crystal & symmetry & case & theory & remark & result \\
\hline
layered perovskite Sr2RuO4 & I4/mmm & - & DFT-HSE06 & - & calculated minimum vertical gap between the valence and conduction bands 1.56 eV \\
CoSb2-type rhodium diphosphide & - & - & HSE06 with spin–orbit coupling & - & undoped electrical conductivity over relaxation time at 600 K 0.0062 ×10¹⁸ per Ω m s; undoped electrical conductivity over relaxation time at 900 K 0.16 ×10¹⁸ per Ω m s \\
Ba₃Sr₂CaTe₆ & No. 12 & positive charge carriers (holes) & HSE06 with spin–orbit coupling & - & Seebeck coefficient α for a doping density of 1e+18/cm³ at 300 K 455 uV/K; Seebeck coefficient α for a doping density of 1e+19/cm³ at 300 K 264 uV/K; Seebeck coefficient α for a doping density of 1e+20/cm³ at 300 K 105 uV/K; Seebeck coefficient α for a doping density of 1e+21/cm³ at 300 K 25 uV/K \\
Rb₂ZnH₄ (001) & No. 62 & terminated by Rb over 2 H & DFT-r2SCAN & - & Rb surface-atom displacement along the outward normal, referenced to the slab center -0.06 Å \\
Ca2Cu4AlGe3 & P-4m2 & - & DFT-r2SCAN & - & calculated band gap 0.00 eV \\
TaC(100) (Fm3̄m) on ZnO(101̄0) (P6₃mc) & - & - & r²SCAN+rVV10 & this method failed a lab check: work of separation & work of interfacial separation 1.53 J m⁻² \\
glassy Si₀.₆₄Mg₀.₃₆O₁.₆₄ & - & - & a learned potential & - & mass density ρm 2.459 g/cc; atom density 73.825 atoms/nm³; mean cation co-ordination number 4.225 \\
Hf₄CuSi₄–3C-SiC(110) interface & - & - & r²SCAN with HSE06 band edges & this method failed its lab check & Ec − EF at the interface 0.43 eV; EF − Ev at the interface 1.79 eV \\
C₃₀H₁₈N₄ & No. 2 & - & r²SCAN+rVV10 & - & effective mass of electrons at an angle of 6° to the crystallographic a axis 1.5 m0; me* at 17° from [111] 9.1 m0 \\
wurtzite GaN & P63mc & vacancy of Ga next to interstitial F & DFT-HSE06 & v_Ga–F_i(0) can rearrange into a lower defect; v_Ga–F_i can rearrange into a lower defect; F_i can rearrange into a lower defect & binding energy (neutral defects, positive means attraction) 2.98 eV \\
Rb₂Cu₂TiS₄ & No. 132 & for T = 300 K & DFT-r2SCAN & - & frequency below which phonons contribute 50% of κL 44 cm^-1; frequency below which phonons contribute 90% of κL 116 cm^-1 \\
TiRuIrAl & F-43m & at 300 K & DFT-r2SCAN & - & median mean free path of heat-carrying phonons 72 nm; median speed of heat-carrying phonons 3.2 km/s; τ_median of heat-conducting phonons 23 ps \\